Simulation summary

Calculations on SrLa3Cu4O10 in Pm with r²SCAN yield a magnetic moment of 0.00 μB per atom.
With r²SCAN, we obtain for V2PuSrO8 in I-4m2 a magnetic moment of 0.33 μB per atom.
With r²SCAN, we obtain for Zr3O in R-3c a magnetic moment of 0.00 μB per atom.
Calculations on Al2Cu3Sr in Cmmm with r²SCAN yield a magnetic moment of 0.00 μB per atom.
With r²SCAN, we obtain for Zr2CoLaN4 in Cmcm a magnetic moment of 0.00 μB per atom.
With r²SCAN, we obtain for Ag2As2O7 in Fd-3m (remark: the magnetic order is undecided) a magnetic moment of 0.00 μB per atom.
Calculations on PdZr2Hf in P4mm with r²SCAN yield a magnetic moment of 0.00 μB per atom.
With r²SCAN+rVV10, we obtain for MnSbSe2 in P2_1/m a magnetic moment of 0.00 μB per atom.
Calculations on La2FeAlSe6 in Fm-3m with r²SCAN+rVV10 yield a magnetic moment of 0.42 μB per atom.
Calculations on Ti3Li2Sb3 in P6_3/mcm with r²SCAN yield a magnetic moment of 0.00 μB per atom.
Calculations on spinel CdY2Se4 in Fd-3m with HSE06 yield a magnetic moment of 0.00 μB per atom.
Calculations on Li4AgCl6 in Cc with r²SCAN yield a magnetic moment of 0.00 μB per atom.
Calculations on Rh36Ni23CoLa12 in P-6m2 with r²SCAN yield a magnetic moment of 0.03 μB per atom.
Calculations on CrP4 in C2/c with revPBE (remark: in its own antiferromagnetic order) yield a magnetic moment of 0.00 μB per atom.
With r²SCAN, we obtain for Ca2YZn in P4mm a magnetic moment of 0.22 μB per atom.
With PBEsol+U+SOC, we obtain for NpBr3 in P6_3/m (+0.8% equibiaxial strain in (0001)) a magnetic moment of 0.91 μB per atom.